Formula; Symmetry; Theory; Result
LaYGa; P4/nmm; DFT-r2SCAN; "μ_La 0.21 μ_B; μ_Y 0.27 μ_B; μ_Ga -0.10 μ_B"
Ta2NbFe9; R-3m; DFT-r2SCAN; "μ_Ta -0.52 μ_B; μ_Nb -0.76 μ_B"
TlCrBr4; C2/c; r²SCAN+U+rVV10; μ_Cr 2.88 μ_B
MnCr14V; Cmmm, #65; DFT-r2SCAN; "μ_V 1.77 μ_B; μ_Mn 3.11 μ_B"
Fe7Cr5Y; Imm2, #44; DFT-r2SCAN; μ_Y -0.27 μ_B
C12H16Br2N4NiO4; P21/c; r²SCAN+rVV10; μ_Ni 1.65 μ_B
EuSrCl2F2; P4mm, #99; DFT-r2SCAN; μ_Eu 6.77 μ_B
Sc10RuZn3; P63/mmc; DFT-r2SCAN; μ_Ru -0.08 μ_B
Cu2Pt3Fe3; Immm, #71; DFT-r2SCAN; μ_Cu 0.04 μ_B
Mg3YLa; Imma, #74; DFT-r2SCAN; μ_La -0.04 μ_B
Al3PdY10; P63/mmc, #194; DFT-r2SCAN; μ_Al 0.04 μ_B
NbKCsCl6; P-31c, #163; r²SCAN+rVV10; μ_Nb 0.64 μ_B
MnCu2AgSe4; I-42m, #121; DFT-r2SCAN; "μ_Ag -0.12 μ_B; μ_Cu -0.29 μ_B; μ_Mn 3.59 μ_B; μ_Se -0.19 μ_B"
Na2LiNpI6; R3; r²SCAN+rVV10; μ_Np 3.85 μ_B
NpYTl2Cl8; P2/m, #10; r²SCAN+U; μ_Np 3.68 μ_B
Cr8MnCu3Se16; R3m, #160; DFT-r2SCAN; μ_Mn 4.07 μ_B